{"compound": "In3Se2S2", "space_group": "C2/m", "method": "DFT-r2SCAN", "relative excess of the density of states just below the Fermi level over that just above [%]": -20.6, "smaller of the densities of states just below and just above the Fermi level [per eV per atom]": 0.15}